DFT results

| Formula | Symmetry | Method | Remark | Result |
|---|---|---|---|---|
| hexagonal WZrTiN₃ | P-6, hexagonal | r²SCAN | - | cell volume 63.87 Å³; number of formula units Z 1; volume per atom 10.64 Å³ |
| monoclinic Ga₂Cr₂GeO₈ | C2/m, monoclinic | PBE+U | - | cell volume 303.9 Å³; number of formula units Z 2 |
| orthorhombic TaAl₂O₅F | Pmn2₁, orthorhombic | r2SCAN+D4 | - | cell volume (18 atoms) 178.2 Å³; volume per atom 9.900 Å³ |
| Sr2RuNbO6 | I4/m | GGA-PBEsol | - | cell volume (20 atoms) 246.7 Å³; volume per atom 12.34 Å³ |
| tetragonal MgCaCl₄ | I4₁/a, tetragonal | r2SCAN+rVV10 | - | cell volume (Z = 4) 568.6 Å³; volume per atom 23.69 Å³ |
| monoclinic Al₂B₄As₃PSb₂ | Cm, monoclinic | HSE | - | cell volume 425.8 Å³; number of formula units Z 2; volume per atom 17.74 Å³ |
| rhombohedral TeSe₂ | R-3m, rhombohedral | r2SCAN+rVV10 | - | cell volume (hexagonal axes) 252.3 Å³; number of atoms in the cell 9 |
| tetragonal BiCaO₂I | I4mm, tetragonal | r2SCAN+D3(BJ) | - | cell volume (Z = 2) 210.4 Å³; volume per atom 21.04 Å³ |
| monoclinic Co₃Si₂Ge₂ | Cm, monoclinic | GGA-PBEsol | - | cell volume 181.2 Å³; number of atoms in the cell 14; volume per atom 12.94 Å³ |
| monoclinic Eu₂SiO₄ (europium orthosilicate) | P2₁, monoclinic | GGA-PBE | - | cell volume 216.2 Å³; number of formula units Z 2 |
| rhombohedral MoCo₃Nb₂ | R-3m, rhombohedral | HSE | - | cell volume (hexagonal axes) 241.4 Å³; number of formula units Z 3 |
| rhombohedral cesium germanium triiodide | - | PBEsol+D3 | doubtful: this method may have relaxed the cell to another structure than the given one | cell volume (hexagonal axes) 594.8 Å³; number of atoms in the cell 15 |
| Ba2CaO3 | Immm | GGA-PBEsol | - | cell volume 218.6 Å³; number of formula units Z 2 |
| orthorhombic Ga₂Ru | Fddd, orthorhombic | optB88-vdW | - | cell volume 348.0 Å³; number of atoms in the cell 24 |
| Zn4SiS6 | Cc | SevenNet-l3i5 (machine-learned potential) | - | cell volume 891.9 Å³; number of formula units Z 4 |
| monoclinic SnPbK₂Br₂Cl₄ | P2₁/c, monoclinic | r2SCAN+rVV10 | - | cell volume (Z = 2) 636.8 Å³ |
| HfTiSi4 | Amm2 | GGA-PBEsol | - | cell volume (12 atoms) 180.0 Å³ |
| spinel CdAl2O4 | Fd-3m | MACE-MPA-0 (machine-learned potential) | - | cell volume (56 atoms) 604.4 Å³ |
| orthorhombic Mo₂TiZrSi₄ | Pmm2, orthorhombic | PET-OMat-S (machine-learned potential) | - | cell volume 125.7 Å³; number of formula units Z 1 |
| tetragonal Au₂CdGeTe₄ | I-42m, tetragonal | r²SCAN | - | cell volume (Z = 2) 506.1 Å³ |
| orthorhombic CoYSi₃ | Cmcm, orthorhombic | r²SCAN | - | cell volume 311.4 Å³; number of atoms in the cell 20; volume per atom 15.57 Å³ |
| orthorhombic PdYSi₂ | Cmcm, orthorhombic | r2SCAN+rVV10 | - | cell volume (Z = 4) 284.3 Å³; volume per atom 17.77 Å³ |
| L10 iron palladium | P4/mmm, tetragonal | MEAM (force field) | - | cell volume 27.30 Å³; number of formula units Z 1 |
| tetragonal BaNa₂P₂ | I4/mmm, tetragonal | r²SCAN | - | cell volume (10 atoms) 246.7 Å³ |